[LAK] 2H-SiC in P63mc: unit-cell volume (4 atoms) = 41.63 Å³
[r²SCAN+rVV10] CoMnPN₃ in No. 9: unit-cell volume (24 atoms) = 247.4 Å³, volume per atom = 10.31 Å³
[HSE06+D3] CH6F6N3As in R-3m: unit-cell volume (hexagonal axes) = 990.4 Å³, number of formula units Z = 6
[rVV10] C₈O₄Te₂ in No. 29: unit-cell volume (56 atoms) = 888.3 Å³
[rev-vdW-DF2] MgSn₂Cl₆ in No. 12: unit-cell volume (18 atoms) = 476.3 Å³, volume per atom = 26.46 Å³
[PET-OMat-S+D3(BJ) (machine-learned potential)] BiSb₃S₂Te₄ in No. 6: unit-cell volume = 296.0 Å³, number of formula units Z = 1, volume per atom = 29.60 Å³
[r2SCAN meta-GGA] TiRu₄Al₃ in No. 63: unit-cell volume (32 atoms) = 434.0 Å³, volume per atom = 13.56 Å³
[PET-OMat-S (machine-learned potential)] HfZr₂GeO₈ in No. 25: unit-cell volume = 135.3 Å³, number of formula units Z = 1
[HSE06 hybrid DFT] FeCo₂Zn in No. 225: unit-cell volume (16 atoms) = 201.8 Å³, volume per atom = 12.61 Å³
[r²SCAN+rVV10] pyrite-type nickel disulfide: unit-cell volume (Z = 4) = 182.2 Å³
[r2SCAN meta-GGA] MnNb₁₇O₁₈ in No. 47: unit-cell volume (36 atoms) = 448.2 Å³
[DFT (PBEsol)] La₂Ir₃RhGe₄ in No. 115: unit-cell volume (Z = 1) = 183.5 Å³, volume per atom = 18.35 Å³
[r2SCAN meta-GGA] yttrium sesquiselenide in No. 15: unit-cell volume (20 atoms) = 578.4 Å³, volume per atom = 28.92 Å³
[r2SCAN meta-GGA] cesium hydride in No. 194: unit-cell volume (Z = 2) = 126.1 Å³
[DFT (PBEsol)] BaNi₃Si₂ in No. 194: unit-cell volume (Z = 2) = 196.8 Å³
[optB88-vdW] CaCdCu4O6 in Pmm2: unit-cell volume (12 atoms) = 146.1 Å³, volume per atom = 12.17 Å³
[r²SCAN+rVV10] Ga₂SiHSe₂ in No. 164: unit-cell volume (12 atoms) = 263.6 Å³, volume per atom = 21.97 Å³
[Stillinger-Weber (force field)] Hg₄Cd₂SeTe₅ in No. 8: unit-cell volume = 785.9 Å³, number of atoms in the cell = 24
[HSE06 hybrid DFT] LiVMoO₆ in No. 11: unit-cell volume (18 atoms) = 212.0 Å³
[r²SCAN+rVV10] Ag2Ga2Te3Se in C2: unit-cell volume = 458.6 Å³, number of formula units Z = 2, volume per atom = 28.66 Å³
[PET-OMat-S (machine-learned potential)] Ni₄CuAgAl₆ in No. 12: unit-cell volume = 310.0 Å³, number of atoms in the cell = 24
[DFT (PBEsol)] Ti₃Ru₂Fe in No. 123: unit-cell volume = 81.73 Å³, number of atoms in the cell = 6, volume per atom = 13.62 Å³
[DFT (PBE)] PtPdSi₂ in No. 11: unit-cell volume (Z = 2) = 121.8 Å³
[PET-OMat-S (machine-learned potential)] Mg₃Zn₅S₇Se in No. 156: unit-cell volume = 347.2 Å³, number of formula units Z = 1, volume per atom = 21.70 Å³